compound, space group, functional, result
Mg3Hf2ZrN6, C2/m, r²SCAN with spin–orbit coupling, "undoped conductivity over relaxation time (best conducting, 900 K) 0.0014 ×10¹⁸ per Ω m s; undoped conductivity over relaxation time (second, 900 K) 0.0014 ×10¹⁸ per Ω m s; undoped conductivity over relaxation time (third, 900 K) 0.0013 ×10¹⁸ per Ω m s"
WSe2, No. 186, HSE06 with spin–orbit coupling, undoped conductivity over relaxation time (900 K) 0.0015 ×10¹⁸ per Ω m s